Calculated properties

formula & symmetry & functional & result \\
\hline
Nb-Mo-Cu-Al compound NbMoCu3Al3 & Pmm2, #25 & MACE-MPA-0 (machine-learned potential) & cell volume V 117.6 Å³; number of formula units Z 1 \\
palladium tantalum niobium sulfide PdTaNbS6 & Cm, #8 & r2SCAN+rVV10 & unit-cell volume (Z = 2) 350.6 Å³ \\
Ba2Fe4P3Br3 & Amm2 & PET-OMat-S (machine-learned potential) & unit cell volume (Z = 2) 571.5 Å³ \\
cadmium zinc selenide CdZnSe2 & R3m, #160 & DFT-r2SCAN & cell volume (hexagonal axes) 616.7 Å³; number of formula units Z 6 \\
IrNi3Ge2Si2 & Pm, #6 & DFT (LDA) & unit cell volume (Z = 1) 103.1 Å³ \\
CsSmGeSe4 & P212121, #19 & RPBE & unit-cell volume 997.9 Å³; number of formula units Z 4 \\
gallium aluminum nitride GaAlN2 & Cm, #8 & DFT-PBEsol & volume of the unit cell 261.9 Å³; number of atoms in the cell 24 \\
barium calcium tungsten oxide BaCaW2O8 & I-4, #82 & PET-MAD-S 1.6 (machine-learned potential) & unit cell volume 357.8 Å³; number of formula units Z 2 \\
indium gallium aluminum nitride In2GaAl5N8 & P3m1, #156 & PET-MAD-S 1.6 (machine-learned potential) & volume of the unit cell 188.3 Å³; number of formula units Z 1 \\
BaSrZrPbO6 & F-43m & DFT-r2SCAN & volume of the conventional unit cell (40 atoms) 599.9 Å³ \\
PbSb2SnO6 & R3, #146 & B1WC & unit-cell volume (hexagonal axes, 30 atoms) 554.0 Å³ \\
indium gallium antimonide In2GaSb3 & I-4m2, #119 & PET-OMAD-S (machine-learned potential) & volume of the conventional unit cell (12 atoms) 390.1 Å³ \\